First-principles data

Calculations on CdP$_4$ (cadmium tetraphosphide) in P2$_1$/c with r²SCAN+rVV10 yield a conventional cell volume (10 atoms) of 204.0 Å³.
With r²SCAN+U, we obtain for rutile MnF2 in P42/mnm a conventional cell volume of 79.26 Å³ and a number of formula units Z of 2.
Calculations on ZrNbAl$_4$ in F-43m with DFT-r2SCAN yield a conventional cell volume (Z = 4) of 399.2 Å³.
Calculations on NaCl-type lanthanum monosulphide with SCAN yield a conventional cell volume (8 atoms) of 203.1 Å³.
With DFT (LDA), we obtain for As$_4$SeO in Pc a conventional cell volume of 226.8 Å³, a number of formula units Z of 2 and a volume per atom of 18.90 Å³.
Calculations on Ge$_2$SbInTe$_5$ in P3m1 with rev-vdW-DF2 yield a conventional cell volume (Z = 1) of 266.4 Å³ and a volume per atom of 29.60 Å³.
With PET-MAD-S 1.6 (machine-learned potential), we obtain for Ge$_2$SiN$_4$ in P2$_1$/m a conventional cell volume of 162.8 Å³, a number of formula units Z of 2 and a volume per atom of 11.63 Å³.
With DFT-PBEsol, we obtain for NbSiC$_2$ in P-4m2 a conventional cell volume of 48.86 Å³, a number of formula units Z of 1 and a volume per atom of 12.21 Å³.
With DFT-PBEsol, we obtain for PdAu$_2$F$_5$ in C2/m a conventional cell volume of 257.2 Å³ and a number of formula units Z of 2.
Calculations on Cd$_4$Br$_5$Cl$_3$ in Pm with HSE06+D3(BJ) yield a conventional cell volume of 320.7 Å³, a number of formula units Z of 1 and a volume per atom of 26.73 Å³.
Calculations on InN (indium mononitride) with AM05 yield a conventional cell volume of 62.22 Å³ and a number of atoms in the cell of 4.
With WC, we obtain for AsRhF$_6$ in R-3 a conventional cell volume (hexagonal axes, Z = 3) of 325.3 Å³.
Calculations on MgCd2SeSTe in Cm with PET-OMAD-S (machine-learned potential) yield a conventional cell volume (12 atoms) of 338.6 Å³.
Calculations on ordered W$_{1.5}$Mo$_{1.5}$Al in R32 with DFT-PBEsol yield a conventional cell volume (hexagonal axes, 24 atoms) of 360.8 Å³.
Calculations on In8Te2Se3S3 in Pm with PBE+D3(BJ) yield a conventional cell volume of 472.4 Å³ and a number of formula units Z of 1.
Calculations on Zn$_3$Ni$_4$Sb$_2$O$_{12}$ in C2/c with r²SCAN+U yield a conventional cell volume (Z = 4) of 929.9 Å³.
With MACE-MPA-0 (machine-learned potential), we obtain for BaSrLuAsO$_6$ in F-43m a conventional cell volume of 534.4 Å³ and a number of atoms in the cell of 40.
Calculations on ordered Ga$_{0.8}$Al$_{0.2}$P in I-4m2 with DFT-PBE yield a conventional cell volume (20 atoms) of 417.4 Å³ and a volume per atom of 20.87 Å³.
With DFT-PBE, we obtain for Fe$_4$Co$_9$ in R-3m a conventional cell volume (hexagonal axes, Z = 3) of 450.8 Å³ and a volume per atom of 11.56 Å³.
With DFT-PBEsol, we obtain for BaYLiTe$_3$ in P2$_1$/m a conventional cell volume (Z = 2) of 389.0 Å³.
With DFT-r2SCAN, we obtain for Ag5VO4F2 in Amm2 a conventional cell volume (24 atoms) of 343.4 Å³.
Calculations on Nb4AlC2 in P63/mmc with DFT-r2SCAN yield a conventional cell volume of 202.2 Å³ and a number of formula units Z of 2.
Calculations on SiS$_2$ (silicon(IV) sulfide) in C2/m with DFT (LDA) yield a conventional cell volume of 296.0 Å³ and a number of atoms in the cell of 18.
With DFT-r2SCAN, we obtain for Ti$_3$AlP in Cmcm a conventional cell volume (Z = 4) of 334.8 Å³.